formula & method & remark & valence band discontinuity ΔE$_v$ (positive if higher in the bottom layer) [eV] \\
\hline
1L-WSSe/1L-MoSSe & r2SCAN+rVV10 with HSE06 band edges & this method failed a lab check: barrier for holes & -0.355 \\
1L-MoTeSe/1L-MoSeTe & r2SCAN+rVV10 with HSE06 band edges & this method failed a lab check: barrier for holes & 0.684 \\
1L-lanthanum oxychloride/1L-MgPSe$_3$ & r2SCAN+rVV10 with HSE06 band edges & this method failed a lab check: barrier for holes & 1.47 \\
1L-platinum ditelluride/1L-W$_{0.25}$Mo$_{0.75}$Se$_2$ & r2SCAN+rVV10 with HSE06 band edges & this method failed a lab check: barrier for holes & -0.975 \\